First-principles data

We ran r²SCAN on CaAg3Al2 [P6/mmm] and found that its E_hull is 35 meV per atom, its cohesive energy (E_coh) is 3.22 eV per atom, its DOS at the Fermi level is 0.35 per eV per atom, its γ_band is 4.92 mJ/(mol K²) and its calculated density is 5.87 g/cm³.
When Sr3Ca2Ag4 [C2/m] is calculated with r²SCAN, the E_hull is 69 meV per atom, the cohesive energy (E_coh) is 2.54 eV per atom, the DOS at the Fermi level is 0.66 per eV per atom, the γ_band is 13.95 mJ/(mol K²) and the calculated density is 4.42 g/cm³.
We ran r2SCAN+rVV10 on Ag2PtBr5 [Cmcm] and found that its E_hull is 53 meV per atom, its cohesive energy (E_coh) is 2.83 eV per atom, its DOS at the Fermi level is 0.06 per eV per atom, its γ_band is 1.12 mJ/(mol K²), its calculated density is 6.24 g/cm³ and its formation energy E_f calculated with spin–orbit coupling (SOC) is -0.340 eV per atom.
When LaNi3Pt2 [P6/mmm] is calculated with r²SCAN, the E_hull is 92 meV per atom, the cohesive energy (E_coh) is 5.39 eV per atom, the DOS at the Fermi level is 0.65 per eV per atom, the γ_band is 9.18 mJ/(mol K²), the calculated density is 12.04 g/cm³ and the formation energy E_f calculated with spin–orbit coupling (SOC) is -0.500 eV per atom.
We ran r²SCAN on YSc2Pt2In3 [Amm2] and found that its E_hull is 29 meV per atom, its cohesive energy (E_coh) is 4.80 eV per atom, its DOS at the Fermi level is 0.56 per eV per atom, its γ_band is 10.48 mJ/(mol K²), its calculated density is 8.91 g/cm³ and its formation energy E_f calculated with spin–orbit coupling (SOC) is -0.947 eV per atom.
When Y8AuGe3Te4 [R-3m] is calculated with r2SCAN+rVV10, the E_hull is 51 meV per atom, the cohesive energy (E_coh) is 5.15 eV per atom, the DOS at the Fermi level is 0.46 per eV per atom, the γ_band is 17.4 mJ/(mol K²), the calculated density is 6.21 g/cm³ and the formation energy E_f calculated with spin–orbit coupling (SOC) is -1.358 eV per atom.
We ran r²SCAN on CaAg3Ga2 [P6/mmm] and found that its E_hull is 73 meV per atom, its cohesive energy (E_coh) is 2.96 eV per atom, its DOS at the Fermi level is 0.38 per eV per atom, its γ_band is 5.34 mJ/(mol K²) and its calculated density is 7.02 g/cm³.
When NiFeIrO6 [P-31c] is calculated with r2SCAN+U, the E_hull is 139 meV per atom, the DOS at the Fermi level is 0.36 per eV per atom, the γ_band is 7.65 mJ/(mol K²), the calculated density is 7.17 g/cm³ and the formation energy E_f calculated with spin–orbit coupling (SOC) is -1.020 eV per atom.
When HfZrTiNi2Pd2As4 [Pm] is calculated with r²SCAN, the E_hull is 21 meV per atom, the cohesive energy (E_coh) is 4.98 eV per atom, the DOS at the Fermi level is 0.11 per eV per atom, the γ_band is 2.9 mJ/(mol K²), the calculated density is 8.62 g/cm³ and the formation energy E_f calculated with spin–orbit coupling (SOC) is -0.820 eV per atom.
When Ca2NiAl4Sn2 [I4/mmm] is calculated with r²SCAN, the E_hull is 21 meV per atom, the cohesive energy (E_coh) is 3.80 eV per atom, the DOS at the Fermi level is 0.34 per eV per atom, the γ_band is 7.20 mJ/(mol K²), the calculated density is 4.23 g/cm³ and the formation energy E_f calculated with spin–orbit coupling (SOC) is -0.498 eV per atom.
We ran r²SCAN on Hf2SnB [R-3m] and found that its E_hull is 110 meV per atom, its cohesive energy (E_coh) is 6.14 eV per atom, its DOS at the Fermi level is 0.24 per eV per atom, its γ_band is 2.24 mJ/(mol K²), its calculated density is 10.8 g/cm³ and its formation energy E_f calculated with spin–orbit coupling (SOC) is -0.602 eV per atom.
We ran r2SCAN+U+rVV10 on LiCr3Cl8 [R-3m] and found that its E_hull is 25 meV per atom, its DOS at the Fermi level is 0.76 per eV per atom, its γ_band is 21.5 mJ/(mol K²) and its calculated density is 2.91 g/cm³.
When Sr2CuHfSe5 [Cmc21] is calculated with r2SCAN+rVV10, the E_hull is 37 meV per atom, the cohesive energy (E_coh) is 4.72 eV per atom, the DOS at the Fermi level is 0.37 per eV per atom, the γ_band is 7.83 mJ/(mol K²), the calculated density is 6.09 g/cm³ and the formation energy E_f calculated with spin–orbit coupling (SOC) is -1.580 eV per atom.
When Mo15Se19 [R-3c] is calculated with r²SCAN, the E_hull is 49 meV per atom, the cohesive energy (E_coh) is 4.48 eV per atom, the DOS at the Fermi level is 0.49 per eV per atom, the γ_band is 39.4 mJ/(mol K²) and the calculated density is 6.14 g/cm³.
When ordered Ga0.6Al0.4 [P-1] is calculated with r²SCAN, the E_hull is 114 meV per atom, the cohesive energy (E_coh) is 3.03 eV per atom, the DOS at the Fermi level is 0.36 per eV per atom, the γ_band is 0.85 mJ/(mol K²) and the calculated density is 5.15 g/cm³.
When Co2AuSe4 [Fd-3m] is calculated with r²SCAN, the E_hull is 22 meV per atom, the cohesive energy (E_coh) is 3.55 eV per atom, the DOS at the Fermi level is 0.40 per eV per atom, the γ_band is 6.65 mJ/(mol K²), the calculated density is 7.92 g/cm³ and the formation energy E_f calculated with spin–orbit coupling (SOC) is -0.274 eV per atom.
We ran r²SCAN on Sm3Mn4Sn4 [Immm] and found that its E_hull is 0.0 meV per atom, its DOS at the Fermi level is 0.54 per eV per atom, its γ_band is 14.0 mJ/(mol K²), its calculated density is 7.46 g/cm³, its μ_net without 4f moments is 0.00 μB per formula unit and its formation energy E_f calculated with spin–orbit coupling (SOC) is -0.536 eV per atom.
We ran r²SCAN on Y3MgC4 [Immm] and found that its E_hull is 75 meV per atom, its cohesive energy (E_coh) is 5.91 eV per atom, its DOS at the Fermi level is 0.29 per eV per atom, its γ_band is 5.52 mJ/(mol K²) and its calculated density is 4.77 g/cm³.
We ran r²SCAN on Mg3Cu4P4 [Immm] and found that its E_hull is 91 meV per atom, its cohesive energy (E_coh) is 3.47 eV per atom, its DOS at the Fermi level is 0.21 per eV per atom, its γ_band is 5.4 mJ/(mol K²) and its calculated density is 4.68 g/cm³.
We ran r2SCAN+rVV10 on Tl3PaPu2Te6 [C2/m] and found that its E_hull is 6 meV per atom, its cohesive energy (E_coh) is 4.00 eV per atom, its DOS at the Fermi level is 0.76 per eV per atom, its γ_band is 21.6 mJ/(mol K²), its calculated density is 8.15 g/cm³ and its formation energy E_f calculated with spin–orbit coupling (SOC) is -0.906 eV per atom.
When Y3Rh4Ga2 [C2/m] is calculated with r²SCAN, the E_hull is 55 meV per atom, the cohesive energy (E_coh) is 5.28 eV per atom, the DOS at the Fermi level is 0.48 per eV per atom, the γ_band is 10.26 mJ/(mol K²) and the calculated density is 7.78 g/cm³.
When Fe4NiPt5 [P4/mmm] is calculated with r²SCAN, the E_hull is 31 meV per atom, the cohesive energy (E_coh) is 5.47 eV per atom, the DOS at the Fermi level is 0.79 per eV per atom, the γ_band is 18.7 mJ/(mol K²), the calculated density is 15.19 g/cm³ and the formation energy E_f calculated with spin–orbit coupling (SOC) is -0.283 eV per atom.
When Sr4RhCl3 [P2/c] is calculated with r2SCAN+rVV10, the E_hull is 80 meV per atom, the cohesive energy (E_coh) is 3.84 eV per atom, the DOS at the Fermi level is 0.19 per eV per atom, the γ_band is 3.68 mJ/(mol K²) and the calculated density is 3.81 g/cm³.
We ran r²SCAN on Ba2MgPd4In3 [P-4m2] and found that its E_hull is 42 meV per atom, its cohesive energy (E_coh) is 3.59 eV per atom, its DOS at the Fermi level is 0.55 per eV per atom, its γ_band is 13.0 mJ/(mol K²) and its calculated density is 7.23 g/cm³.
When Sr2MgPd4As3 [P-4m2] is calculated with r²SCAN, the E_hull is 72 meV per atom, the cohesive energy (E_coh) is 3.87 eV per atom, the DOS at the Fermi level is 0.47 per eV per atom, the γ_band is 11.0 mJ/(mol K²) and the calculated density is 7.05 g/cm³.
We ran r²SCAN on Ba8RhPdPt2 [Cmmm] and found that its E_hull is 10 meV per atom, its cohesive energy (E_coh) is 3.62 eV per atom, its DOS at the Fermi level is 0.43 per eV per atom, its γ_band is 12.1 mJ/(mol K²), its calculated density is 5.44 g/cm³ and its formation energy E_f calculated with spin–orbit coupling (SOC) is -0.497 eV per atom.
We ran r²SCAN on ordered Hf0.5Zr0.5Fe [P4/mmm] and found that its E_hull is 116 meV per atom, its cohesive energy (E_coh) is 5.42 eV per atom, its DOS at the Fermi level is 0.37 per eV per atom, its γ_band is 1.72 mJ/(mol K²), its calculated density is 10.04 g/cm³ and its formation energy E_f calculated with spin–orbit coupling (SOC) is -0.083 eV per atom.
When Mn2Ga3 [P4/m] is calculated with r²SCAN, the E_hull is 28 meV per atom, the cohesive energy (E_coh) is 3.17 eV per atom, the DOS at the Fermi level is 0.30 per eV per atom, the γ_band is 3.60 mJ/(mol K²) and the calculated density is 7.35 g/cm³.
We ran r²SCAN on Y2PdCu2 [C2/m] and found that its E_hull is 55 meV per atom, its cohesive energy (E_coh) is 4.49 eV per atom, its DOS at the Fermi level is 0.62 per eV per atom, its γ_band is 7.30 mJ/(mol K²) and its calculated density is 6.82 g/cm³.
When Mn2Co3Zn [Cmmm] is calculated with r²SCAN, the E_hull is 100 meV per atom, the cohesive energy (E_coh) is 3.74 eV per atom, the DOS at the Fermi level is 0.74 per eV per atom, the γ_band is 10.38 mJ/(mol K²) and the calculated density is 8.20 g/cm³.
We ran r²SCAN on Pd5Al [P-62m] and found that its E_hull is 41 meV per atom, its cohesive energy (E_coh) is 4.44 eV per atom, its DOS at the Fermi level is 0.68 per eV per atom, its γ_band is 9.60 mJ/(mol K²) and its calculated density is 10.55 g/cm³.
When Ag2NiRhO4 [P2/m] is calculated with r²SCAN, the E_hull is 0.0 meV per atom, the cohesive energy (E_coh) is 4.17 eV per atom, the DOS at the Fermi level is 0.36 per eV per atom, the γ_band is 6.72 mJ/(mol K²) and the calculated density is 7.57 g/cm³.